Computed values

With DFT-LDA, we obtain for B2 RuSi a volume of the unit cell of 24.37 Å³ and a number of formula units Z of 1. With DFT (r2SCAN), we obtain for TaOs3 (Pm-3m) a volume of the unit cell of 59.60 Å³ and a number of formula units Z of 1. With DFT (r2SCAN), we obtain for BaNb₂O₆ (P-31m) a volume of the unit cell of 140.5 Å³ and a number of atoms in the cell of 9. Calculations on Li₂SiS₃ (Cmc2₁) with hybrid DFT (HSE06) yield a volume of the unit cell (24 atoms) of 468.9 Å³ and a volume per atom of 19.54 Å³. With PET-OMAD-S (machine-learned potential), we obtain for ZnCd₃Ta₂N₆ (C2/m) a volume of the unit cell of 288.9 Å³ and a number of formula units Z of 2. Calculations on YAgSn (F-43m) with PET-OMat-S (machine-learned potential) yield a volume of the unit cell (Z = 4) of 307.2 Å³ and a volume per atom of 25.60 Å³. Calculations on K₂HOBr (P2₁/m) with DFT (r2SCAN) yield a volume of the unit cell of 229.3 Å³, a number of atoms in the cell of 10 and a volume per atom of 22.93 Å³. Calculations on Ni₃TlTe₃ (P6₃/m) with DFT (PBEsol) yield a volume of the unit cell of 295.2 Å³, a number of atoms in the cell of 14 and a volume per atom of 21.08 Å³. Calculations on MgCuAgZn6 (Cm) with DFT (PBEsol) yield a volume of the unit cell (18 atoms) of 258.9 Å³ and a volume per atom of 14.38 Å³. Calculations on elpasolite Cs2NaYF6 (Fm-3m) with DFT (r2SCAN) yield a volume of the unit cell of 735.6 Å³ and a number of formula units Z of 4. Calculations on Cs₂CdSeS (Ima2) with DFT-LDA yield a volume of the unit cell (Z = 4) of 675.7 Å³. With PBE+D3(BJ), we obtain for 4Hb-TaS₂ a volume of the unit cell of 220.6 Å³ and a number of atoms in the cell of 12. Calculations on delafossite CuInO₂ with DFT (PBE) yield a volume of the unit cell (hexagonal axes, Z = 3) of 170.5 Å³. With SevenNet-0 (machine-learned potential), we obtain for BaSr2LaRuZnO8 (Amm2) a volume of the unit cell (Z = 2) of 413.2 Å³. With DFT (r2SCAN), we obtain for Ti₅CrIr₄ (P4/mmm) a volume of the unit cell of 146.9 Å³, a number of formula units Z of 1 and a volume per atom of 14.69 Å³. Calculations on alpha-quartz-type GaAsO4 (P3121) with PBE+D3 yield a volume of the unit cell (Z = 3) of 250.0 Å³ and a volume per atom of 13.89 Å³. Calculations on VO(AsO₄) (P4/n) with r2SCAN+rVV10 yield a volume of the unit cell (Z = 2) of 160.0 Å³ and a volume per atom of 11.43 Å³. Calculations on V₂Re₂OsSi (Cmmm) with DFT (r2SCAN) yield a volume of the unit cell of 160.8 Å³ and a number of formula units Z of 2. With PET-OMat-S (machine-learned potential), we obtain for LaPdCuGa (R3m) a volume of the unit cell (hexagonal axes, Z = 3) of 246.7 Å³ and a volume per atom of 20.56 Å³. With DFT (PBEsol), we obtain for Cs₂KZrOH₅ (I4mm) a volume of the unit cell of 399.3 Å³ and a number of atoms in the cell of 20. With DFT-LDA, we obtain for MoReC₂Se₂ (P2/m) a volume of the unit cell (Z = 1) of 89.68 Å³. Calculations on InAl5As3P3 (P3m1) with hybrid DFT (HSE06) yield a volume of the unit cell of 269.6 Å³, a number of formula units Z of 1 and a volume per atom of 22.46 Å³. Calculations on Fe5Pd4Pt (P4/mmm) with EAM (force field) yield a volume of the unit cell (Z = 1) of 132.4 Å³ and a volume per atom of 13.24 Å³. Calculations on V₆AuSi (Pm-3) with DFT (PBE) yield a volume of the unit cell of 110.0 Å³ and a number of formula units Z of 1.